Calculated properties

triclinic W4O6I5Br3 (P1)
functional: rev-vdW-DF2
volume of the unit cell: 449.2 Å³
number of formula units Z: 1